1. trigonal CNbS$_{2}$Ta in P3m1: r2SCAN+rVV10 bulk modulus 76 GPa
2. hexagonal Ba$_{2}$PdAl$_{3}$ intermetallic in P6$_{3}$/mmc: r2SCAN bulk modulus 39 GPa
3. trigonal indium zirconium fluoride In$_{2}$ZrF$_{6}$ in P$\bar{3}$m1: r2SCAN bulk modulus 12 GPa
4. orthorhombic Y$_{2}$NiIrZn intermetallic in Imm2: r2SCAN bulk modulus 111 GPa
5. orthorhombic Ca$_{7}$Pd$_{2}$Au$_{2}$ intermetallic in Imm2: r2SCAN bulk modulus 40 GPa
6. trigonal Al$_{3}$N$_{2}$P in P3m1: PBEsol bulk modulus 128 GPa
7. tetragonal Y$_{3}$ScCu$_{4}$ intermetallic in P4/mmm: r2SCAN bulk modulus 79 GPa
8. Fe4PdPt5 in P4/mmm: r2SCAN bulk modulus 218 GPa
9. tetragonal scandium nickel boride ScNi$_{2}$B$_{2}$ in I4/mmm: r2SCAN bulk modulus 216 GPa
10. tetragonal lanthanum rhodium gold carbide La$_{2}$RhAuC in P4/mmm: PET-MAD-S 1.6 (machine-learned potential) bulk modulus 101 GPa
11. orthorhombic MgRhPt$_{2}$ intermetallic in Cmmm: r2SCAN bulk modulus 209 GPa
12. Ba3Rh2MoO9 in P63/mmc: r2SCAN bulk modulus 144 GPa